DFT results

tetragonal ZnRh5W4 [No. 123] | PET-MAD-S 1.6 (machine-learned potential) | unit-cell volume (Z = 1) 143.7 Å³ | volume per atom 14.37 Å³
hexagonal Mn5Si3 | GGA-PBE | unit-cell volume 196.7 Å³ | number of formula units Z 2 | volume per atom 12.29 Å³